Computed values

DFT-r2SCAN gives ZrMoSi [I4/mmm] a computed bandgap of 0.00 eV.

an optimally tuned hybrid with spin-orbit coupling gives NaBaP3O9 [P2_12_12_1] (at the r2SCAN geometry) a computed bandgap of 9.71 eV.

DFT-HSE06 gives Fe3VSb2(PO4)6 [P1] a computed bandgap of 2.47 eV.

r²SCAN+rVV10 gives YScC [C2/m] a computed bandgap of 0.00 eV.